Compound & Space group & Method & Result \\
\hline
Pd3Pt3Ag2 & C2/m & r2SCAN+D3(BJ)-ATM & unit cell volume 245.8 Å³; number of atoms in the cell 16; volume per atom 15.36 Å³ \\
CoNiPd2Ge2Si2 & Pm & DFT-PBE & unit cell volume 114.8 Å³; number of formula units Z 1 \\